Computed values

Within r2SCAN+rVV10, C11H12O4 (space group Cc) is found to have a mean Bader charge (C) of 0.30 e, a mean Bader charge (H) of 0.11 e and a mean Bader charge (O) of -1.16 e.